Calculated properties

We ran r2SCAN+rVV10 with HSE06 band edges on the P-3m1 SiTe2(0001)/R3m MoS2(0001) interface (remark: this method failed a lab check: a barrier's change between two metals on one substrate) and found that its electron barrier is 0.609 eV and its hole barrier is 0.802 eV.
When the P-62m TaN(11-20)/P42/mnm MnO2(100) interface is calculated with r2SCAN+rVV10 with HSE06 band edges (remark: this method failed a lab check: a barrier's change between two metals on one substrate), the electron barrier is 0.14 eV and the hole barrier is 1.63 eV.
When Ge→Se substitution at the NiGe(001)/Ge(001) junction interface (1.03×10¹⁴ cm⁻²) is calculated with r²SCAN (remark: a nearly equal site gives another shift; the Fermi level reaches a band edge; an idealized interface; this method failed its lab check), the electron barrier is 0.25 eV and the hole barrier is 0.10 eV.
When the Pnma TiSi(110)/P3121 GaAsO4(01-12) interface is calculated with r2SCAN+rVV10 with HSE06 band edges (remark: this method failed a lab check: a barrier's change between two metals on one substrate), the electron barrier is 1.34 eV and the hole barrier is 3.97 eV.